When KIr2As2 (space group I4/mmm, no. 139) is calculated with r²SCAN, the N_5d(E_F) of Ir in states/(eV·Ir atom) is 0.25, the N_4s(E_F) of As in states/(eV·As atom) is 0.006 and the N_4p(E_F) of As in states/(eV·As atom) is 0.27.
When Sc3Rh4Ga8 (space group Fm-3m) is calculated with r²SCAN, the per-atom electron population of the occupied Ga(4p) states is 2.1 and the centroid of the occupied Ga 4p PDOS (E_F = 0) is -3.59 eV.
When Pm-3n Nb3Te (100) on a P-1 HfZrO4 (001) [baddeleyite (001)] substrate is calculated with r²SCAN+rVV10 (remark: this method failed a lab check: work of separation), the work of separation is 2.54 J/m^2.
When CeNiSnH (space group Pnma, no. 62) is calculated with r²SCAN, the reflectance at a wavelength of 450 nm is 42 %, the reflectance at a wavelength of 550 nm is 46 %, the reflectance at a wavelength of 633 nm is 48 % and the reflectance at a wavelength of 650 nm is 49 %.
When BaCaMn2O5 (space group P4/mmm, no. 123) is calculated with r²SCAN+U and HSE06, the ε_s is 17.
When RbNbO(AsO4)Cl (space group P4/nmm, no. 129) is calculated with r²SCAN, the band gap pressure coefficient is -104 meV/GPa, the calculated hydrostatic deformation potential of the gap (dE_g/dlnV) is 3.24 eV, the calculated volume deformation potential of the minimum direct band gap is 3.41 eV and the hydrostatic bulk modulus is 31.0 GPa.
When MgAl2HfO6 (space group P-3m1, no. 164) is calculated with r²SCAN+D3(BJ), the theoretical density is 5.337 g/cc, the average nearest-neighbor distance is 1.874 angstrom, the lattice parameter a is 3.102 angstrom, the c lattice constant is 13.17 angstrom and the average Hf-site bond length (6 nearest neighbors) is 2.049 angstrom.
When Ca3Fe6Sn2O16 (space group Pm, no. 6) is calculated with r²SCAN+U, the NN Fe–O separation is 1.91 angstrom, the NN Sn–O separation is 2.00 angstrom and the NN Ca–O separation is 2.36 angstrom.
We ran r²SCAN on NiIr (space group I41/amd) and found that its NN Ni–Ir separation is 2.57 angstrom.
When TaTiMo3 (space group I4mm, no. 107) is calculated with GGA-PBEsol, the cell volume per atom is 16 Å³/atom.
When P on Si's site in beta-Sr2SiO4 (space group P21/c) (in the growth that favours it most) is calculated with r²SCAN with HSE06 band edges (remark: further charges may be stable), the energy of formation for net charge +1 with the electron chemical potential at the VBM is -3.91 eV and the energy of formation for net charge -1 with the electron chemical potential at the VBM is 6.37 eV.
When LuScRu2 (space group Fm-3m) is calculated with GGA-PBEsol, the calculated VBM–CBM gap is 0.0 eV.
We ran r²SCAN+rVV10 on Pb3Te2At2 (space group C2/m, no. 12) and found that its energy offset between the first and second valence bands is 0.41 eV.
We ran PET-MAD-S 1.6 (machine-learned potential) on HfAsBi (space group P4/nmm, no. 129) and found that its B_0 is 89 GPa.
We ran r²SCAN + SOC on electron carriers in AgAlTeS (space group I2_12_12_1, no. 24) and found that its Seebeck coefficient α for a doping density of 1e+18/cm³ at 900 K is -454 μV K⁻¹, its Seebeck coefficient α for a doping density of 1e+19/cm³ at 900 K is -261 μV K⁻¹ and its Seebeck coefficient α for a doping density of 1e+20/cm³ at 900 K is -104 μV K⁻¹.
When Fr2Na3Br2Cl3 (space group Cm, no. 8) is calculated with GGA-PBEsol, the ε_s is 7.
When CsPbTeF (space group P-6m2, no. 187) is calculated with r²SCAN, the formation enthalpy is -1.6 eV atom⁻¹.
When Fm-3m NaF(100) on Pa-3 MgTe2(100) is calculated with r²SCAN+rVV10, the work of separation is 0.19 J/m^2, the shortest film–substrate distance is 3.16 angstrom and the interfacial dipole is -0.34 eV.
When CoPuF6 (space group R-3, no. 148) is calculated with r²SCAN+U shifted to the HSE06 gap, the n_o(589 nm) is 1.65 and the refractive index along the c axis at 589 nm is 1.73.
When Hf0.9Nb0.1O2.05 glass is calculated with r²SCAN+rVV10 (remark: a learned potential made the glass; this method failed its lab check; its conductivities tend to be low), the Allen-Feldman thermal conductivity at room temperature is 0.879 W m⁻¹ K⁻¹ and the thermal diffusivity a (T = 300 K) is 0.339 mm²/s.
When Tl3Pu2Br8 (space group C2/m, no. 12) is calculated with r²SCAN+rVV10, the absolute value of the spin moment μ_S at the Pu site (SOC included) is 4.99 Bohr magnetons and the spin contribution to the total magnetic moment with SOC is 10.71 μB per formula unit.
We ran r²SCAN on ScPt2Zn3 (space group P6/mmm, no. 191) and found that its calculated E_gap with SO coupling is 0.00 eV.
When La8Bi5Te (space group I-4, no. 82) is calculated with r²SCAN+rVV10, the cell volume per atom is 34 Å³/atom.
We ran r²SCAN on Sc3Hf3FeBi2 (space group P-62m, no. 189) and found that its saturation magnetization is 0.18 T and its spin polarization at the Fermi level is 49 %.